Calculations on TiO<sub>2</sub> in P3<sub>1</sub>21, #152 with PBE yield a volume of the conventional unit cell of 181.5 Å³ and a number of atoms in the cell of 9.

With r2SCAN, we obtain for Sc<sub>4</sub>CuAl<sub>7</sub> in R-3m, #166 a cell volume (hexagonal axes) of 630.7 Å³ and a number of formula units Z of 3.

With r2SCAN, we obtain for beta-LiAlH<sub>4</sub> a unit cell volume of 211.8 Å³, a number of formula units Z of 4 and a volume per atom of 8.824 Å³.

Calculations on ZnInGaSnN<sub>4</sub> in Pm, #6 with SCAN+rVV10 yield a cell volume of 107.2 Å³ and a number of atoms in the cell of 8.

With PET-MAD-S 1.6+D3(BJ) (machine-learned potential), we obtain for MgAl<sub>2</sub>O<sub>4</sub> spinel in Fd-3m, #227 a conventional cell volume (Z = 8) of 521.7 Å³ and a volume per atom of 9.317 Å³.

With r2SCAN, we obtain for Mn4Co6SiGe in Amm2 a unit cell volume of 273.6 Å³, a number of formula units Z of 2 and a volume per atom of 11.40 Å³.

Calculations on SiO<sub>2</sub> in Fdd2, #43 with r2SCAN yield a unit cell volume of 1683 Å³, a number of formula units Z of 48 and a volume per atom of 11.69 Å³.

With r2SCAN+U, we obtain for Lu2Mo4O15 in P-1 a conventional cell volume (Z = 3) of 906.6 Å³.